Simulation summary

Bi₄SeS₅ [C2/m], electrons by r2SCAN + spin-orbit coupling (remark: The undoped crystal's own electrons and holes change the coefficient by 10 μV/K or more up to 10¹⁸ per cm³ at 300 K, up to 10¹⁹ at 600 K and up to 10²⁰ at 900 K, and the second set's often at heavier doping and lower temperature too. Those values hang on the gap, and on giving electrons and holes the same relaxation time. r2SCAN usually makes a gap too narrow. HSE06 gives these bands a gap of 0.44 eV) => Seebeck coefficient at 300 K (doping 1e+18 per cm³) -382 μV/K, Seebeck coefficient at 300 K (doping 1e+19 per cm³) -204 μV/K, Seebeck coefficient at 300 K (doping 1e+20 per cm³) -74 μV/K, Seebeck coefficient at 300 K (doping 1e+21 per cm³) -18 μV/K
ZnAu₂(CN)₈·8H₂O [P-1], electrons by HSE06 + spin-orbit coupling => Seebeck coefficient at 300 K (doping 1e+18 per cm³) -668 μV/K, Seebeck coefficient at 300 K (doping 1e+19 per cm³) -470 μV/K, Seebeck coefficient at 300 K (doping 1e+20 per cm³) -271 μV/K, Seebeck coefficient at 300 K (doping 1e+21 per cm³) -71 μV/K
La₂AgCuO₂S₂ [P-4m2], holes by r2SCAN + spin-orbit coupling => Seebeck coefficient at 300 K (doping 1e+18 per cm³) 588 μV/K, Seebeck coefficient at 300 K (doping 1e+19 per cm³) 391 μV/K, Seebeck coefficient at 300 K (doping 1e+20 per cm³) 202 μV/K, Seebeck coefficient at 300 K (doping 1e+21 per cm³) 66 μV/K
TbAgPb [P6₃mc], electrons by HSE06 => Seebeck coefficient at 300 K (doping 1e+18 per cm³) -12 μV/K, Seebeck coefficient at 300 K (doping 1e+19 per cm³) -12 μV/K, Seebeck coefficient at 300 K (doping 1e+20 per cm³) -12 μV/K, Seebeck coefficient at 300 K (doping 1e+21 per cm³) -12 μV/K
β-GaS, holes by r2SCAN + spin-orbit coupling => Seebeck coefficient at 300 K (doping 1e+18 per cm³) 499 μV/K, Seebeck coefficient at 300 K (doping 1e+19 per cm³) 303 μV/K, Seebeck coefficient at 300 K (doping 1e+20 per cm³) 124 μV/K
Ca₂MgO₃ [Immm], holes by HSE06 + spin-orbit coupling => Seebeck coefficient at 300 K (doping 1e+18 per cm³) 580 μV/K, Seebeck coefficient at 300 K (doping 1e+19 per cm³) 384 μV/K, Seebeck coefficient at 300 K (doping 1e+20 per cm³) 211 μV/K, Seebeck coefficient at 300 K (doping 1e+21 per cm³) 95 μV/K
Y(SeO₃)F [P2₁/c], electrons by HSE06 + spin-orbit coupling => Seebeck coefficient at 300 K (doping 1e+18 per cm³) -610 μV/K, Seebeck coefficient at 300 K (doping 1e+19 per cm³) -413 μV/K, Seebeck coefficient at 300 K (doping 1e+20 per cm³) -228 μV/K, Seebeck coefficient at 300 K (doping 1e+21 per cm³) -84 μV/K
As₂Te₂S [P-1], holes by r2SCAN + spin-orbit coupling (remark: The undoped crystal's own electrons and holes change the coefficient by 10 μV/K or more up to 10¹⁹ per cm³ at 600 K and up to 10²⁰ at 900 K, and the second set's often at heavier doping and lower temperature too. Those values, of which some even have their sign reversed, hang on the gap, and on giving electrons and holes the same relaxation time. r2SCAN usually makes a gap too narrow. HSE06 gives these bands a gap of 0.74 eV) => Seebeck coefficient at 300 K (doping 1e+18 per cm³) 519 μV/K, Seebeck coefficient at 300 K (doping 1e+19 per cm³) 322 μV/K, Seebeck coefficient at 300 K (doping 1e+20 per cm³) 139 μV/K, Seebeck coefficient at 300 K (doping 1e+21 per cm³) 39 μV/K